First-principles data

Within r2SCAN meta-GGA, LiSrPuO5 (C2/c) is found to have a unit-cell volume of 475.2 Å³ and a number of formula units Z of 4.

Within r2SCAN meta-GGA, NbPt3 (I4/mmm) is found to have a unit-cell volume (8 atoms) of 125.1 Å³.

infinite-layer LaNiO2 was studied in HSE06 hybrid DFT, where its unit-cell volume equals 52.63 Å³, its number of atoms in the cell equals 4 and its volume per atom equals 13.16 Å³.

hexagonal ordered K0.5Na0.5O (P63/mmc, #194) was studied in HSE06 hybrid DFT, where its unit-cell volume (8 atoms) equals 123.9 Å³.

tetragonal TaNi2Ir (P4/mmm, #123) was studied in r2SCAN meta-GGA, where its unit-cell volume (4 atoms) equals 52.24 Å³.

trigonal Gd4O5 (P-3m1, #164) was studied in r2SCAN meta-GGA, where its unit-cell volume equals 149.6 Å³ and its number of formula units Z equals 1.

tetragonal GeNi6Ga (P4/mmm, #123) was studied in GGA-PBEsol, where its unit-cell volume (8 atoms) equals 87.83 Å³.

Within r2SCAN meta-GGA, ZnGa2SiAs4 (P-42m) is found to have a unit-cell volume (8 atoms) of 176.6 Å³.